Calculated properties

Crystal & Symmetry & System & Method & Cell volume per atom [Å³ per atom] \\
\hline
Sr$_{2}$Ag$_{15}$Zn$_{2}$ & R-3m, no. 166 & - & DFT-r2SCAN & 19.9 \\
La$_{2}$Ir$_{4}$GaSn$_{3}$ & P-4m2, no. 115 & - & DFT-PBEsol & 20.8 \\
SrCaIrGaO$_{6}$ & Cm, no. 8 & +2% uniaxial strain along [001] & SevenNet-l3i5 (machine-learned potential) & 12.1 \\
Sc$_{5}$CuSe$_{6}$S$_{2}$ & R3m, no. 160 & +1% biaxial strain in the (0001) plane & CHGNet 0.3.0+D3(BJ) (machine-learned potential) & 22.8 \\